Fe$_5$MoTi$_6$ (space group Cmmm)
functional: r2SCAN meta-GGA
unit-cell volume (Z = 2): 331.0 Å³

RuLi$_2$F$_6$ (space group P4$_2$/mnm)
functional: r2SCAN meta-GGA
unit-cell volume: 193.3 Å³
number of atoms in the cell: 18
volume per atom: 10.74 Å³

PbScIO$_6$ (space group P312)
functional: MS-B86bl
unit-cell volume: 136.8 Å³
number of formula units Z: 1

BeFeSi (space group I4mm)
functional: SevenNet-l3i5+D3(BJ) (machine-learned potential)
unit-cell volume (Z = 2): 56.48 Å³